DFT results

1. hexagonal Au1 C1 Sc1 (#186): PET-OMat-S (machine-learned potential) volume per atom 15.3 Å^3/atom
2. Si4C (Cm), -0.5% biaxial strain in the (0001) plane: PET-OMAD-S (machine-learned potential) volume per atom 15.6 Å^3/atom
3. tetragonal Li1 Ru1 Y2 (#123): r2SCAN+rVV10 formation enthalpy -0.21 eV/atom
4. Cs2AgRhCl6 (Fm-3m): r2SCAN+rVV10 minimum eigenvalue of the hole effective-mass tensor 4.92 m₀, effective hole mass m$_h$* along the direction of largest mass 4.92 m₀, density of states effective mass of holes m$_{dh}$ 15.48 m₀, vertical energy spacing from the valence band edge to the next band below 0.00 eV, minimum VB1–VB2 splitting over states near the VBM 0.00 eV, energy separation between the VBM and the opposite-spin valence band edge 0.00 eV